Compound, Space group, Method, Result
rhombohedral BaV6S8, R-3, DFT (r2SCAN), magnitude of e²qQ/h at the V site 4.69 MHz; highest V NQR frequency 0.967 MHz
tetragonal MgPtCuZn, I-4m2, DFT (r2SCAN), magnitude of e²qQ/h at the Cu site 20.4 MHz; highest Cu NQR frequency 10.2 MHz; EFG tensor eigenvalue V_zz for Zn -2.03 ×10²¹ V/m²; η of the EFG at Zn 0.00; magnitude of e²qQ/h at the Zn site 6.00 MHz; highest Zn NQR frequency 1.80 MHz
monoclinic CsKBiO3, C2/c, DFT (r2SCAN), magnitude of e²qQ/h at the K site 1.91 MHz; highest K NQR frequency 1.03 MHz; EFG tensor eigenvalue V_zz for Bi -28.7 ×10²¹ V/m²; η of the EFG at Bi 0.60; magnitude of e²qQ/h at the Bi site 293 MHz; highest Bi NQR frequency 47.4 MHz
monoclinic CoMn2Ti2S8, C2/m, DFT (r2SCAN), magnitude of e²qQ/h at the Mn site 14.4 MHz; highest Mn NQR frequency 4.26 MHz; EFG tensor eigenvalue V_zz for Ti -2.58 ×10²¹ V/m²; η of the EFG at Ti 0.70; magnitude of e²qQ/h at the Ti site 15.4 MHz; highest Ti NQR frequency 3.13 MHz
tetragonal ZnGa2Sn2, P4/mbm, DFT (r2SCAN), magnitude of e²qQ/h at the Ga site 12.8 MHz; highest Ga NQR frequency 6.96 MHz; EFG tensor eigenvalue V_zz for Sn -6.09 ×10²¹ V/m²; η of the EFG at Sn 0.01
hexagonal ScAlCO, P6_3mc, DFT (r2SCAN), magnitude of e²qQ/h at the Al site 0.057 MHz; highest Al NQR frequency 0.017 MHz; EFG tensor eigenvalue V_zz for C -0.118 ×10²¹ V/m²; η of the EFG at C 0.00; EFG tensor eigenvalue V_zz for O 1.87 ×10²¹ V/m²; η of the EFG at O 0.00
monoclinic CoV2S6, C2/m, r2SCAN+rVV10, magnitude of e²qQ/h at the V site 2.36 MHz; highest V NQR frequency 0.486 MHz
monoclinic K2Pt(NO2)4Cl2, P2_1/c, DFT (r2SCAN), magnitude of e²qQ/h at the Cl site 54.9 MHz; highest Cl NQR frequency 27.5 MHz
orthorhombic CuHfSnS3, Pmma, r2SCAN+rVV10, magnitude of e²qQ/h at the Hf site 583 MHz; highest Hf NQR frequency 124 MHz; EFG tensor eigenvalue V_zz for Sn -27.0 ×10²¹ V/m²; η of the EFG at Sn 0.14
tetragonal Sr2Ni4InSn3, P-4m2, DFT (r2SCAN), magnitude of e²qQ/h at the In site 54.1 MHz; highest In NQR frequency 9.02 MHz
tetragonal CaGeP2, I-42d, DFT (r2SCAN), magnitude of e²qQ/h at the Ge site 26.8 MHz; highest Ge NQR frequency 4.46 MHz; EFG tensor eigenvalue V_zz for P 7.16 ×10²¹ V/m²; η of the EFG at P 0.90
NZP-type KHf2(PO4)3, -, DFT (r2SCAN), magnitude of e²qQ/h at the Hf site 351 MHz; highest Hf NQR frequency 75.3 MHz; EFG tensor eigenvalue V_zz for P 0.45 ×10²¹ V/m²; η of the EFG at P 0.75